Crystal; Space group; Functional; V quadrupolar coupling magnitude [MHz]; Highest V NQR frequency [MHz]
VZrMg14; Amm2; DFT (r2SCAN); 0.694; 0.149